Computed values

SrIr3Ge2 (space group P6/mmm, hexagonal) | DFT (r2SCAN) | cell volume 106.4 Å³ | number of formula units Z 1
TiAl6 (space group C2/m, monoclinic) | hybrid DFT (HSE06) | cell volume (Z = 2) 229.8 Å³
CrFeSe2 (space group P-4m2, tetragonal) | rev-vdW-DF2 | cell volume (Z = 1) 74.76 Å³
CoScZrO5 (space group P21/c, monoclinic) | r²SCAN+U | cell volume 346.9 Å³ | number of formula units Z 4
RuIr (space group P4/mmm, tetragonal) | PW91 | cell volume (2 atoms) 28.24 Å³
rubidium ruthenate(VI) (Rb2RuO4) (space group Pnma, orthorhombic) | DFT (r2SCAN) | cell volume 556.1 Å³ | number of formula units Z 4
ZrHfSi2 (space group Pmmn, orthorhombic) | DFT-PBE | cell volume 144.6 Å³ | number of atoms in the cell 8
Sc3AlN4 (space group I4/mmm, tetragonal) | PET-MAD-S 1.6 (machine-learned potential) | cell volume 169.9 Å³ | number of atoms in the cell 16
ZrTaNb2N4 (space group P3m1, trigonal) | rVV10 | cell volume (Z = 1) 91.53 Å³ | volume per atom 11.44 Å³
InBNAs (space group P3m1, trigonal) | MACE-MPA-0 (machine-learned potential) | cell volume 62.39 Å³ | number of formula units Z 1 | volume per atom 15.60 Å³
rock salt burnt lime (space group Fm-3m, cubic) | OFR2 | cell volume (8 atoms) 108.8 Å³ | volume per atom 13.60 Å³
TlHgCl3 (space group Pnma, orthorhombic) | revTPSS | cell volume (Z = 4) 589.4 Å³ | volume per atom 29.47 Å³
GeW2O6 (space group C2/c, monoclinic) | DFT (r2SCAN) | cell volume 442.8 Å³ | number of formula units Z 4
Sn3GeO8 (space group C2/m, monoclinic) | DFT-PBEsol | cell volume (24 atoms) 275.4 Å³
In4Sb3As (space group Pm-3m, cubic) | SCAN+rVV10 | cell volume 210.7 Å³ | number of formula units Z 1
Hf2Ta4Si3Ge (space group Amm2) | DFT-PBEsol | cell volume 324.2 Å³ | number of atoms in the cell 20
Zr4CuGa (space group P4/mcc, tetragonal) | r²SCAN+rVV10 | cell volume (12 atoms) 234.7 Å³ | volume per atom 19.56 Å³
C10H18Br2N4S2Sn (space group P-1) | r²SCAN+D3(BJ) | cell volume (37 atoms) 413.7 Å³
Hf3Al3C5 (space group P63/mmc, hexagonal) | DFT-PBE | cell volume 263.6 Å³ | number of atoms in the cell 22
SrCuMn2O5 (space group P21/m, monoclinic) | r²SCAN+U | cell volume (18 atoms) 204.5 Å³
Mg6SiO8 (space group Fm-3m, cubic) | hybrid DFT (HSE06) | cell volume (60 atoms) 572.4 Å³
La2NiCu2 (space group Cmcm) | DFT (r2SCAN) | cell volume (20 atoms) 433.8 Å³ | volume per atom 21.69 Å³
Fe2S3 (space group R-3c) | SevenNet-0 (machine-learned potential) | cell volume (hexagonal axes) 422.8 Å³ | number of formula units Z 6
Pb4SnSe5 (space group C2/m, monoclinic) | DFT-PBEsol | cell volume 559.1 Å³ | number of formula units Z 2